Simulation summary

* NaRh2O4 (Pnma): DFT (r2SCAN) E_f -1.21 eV atom⁻¹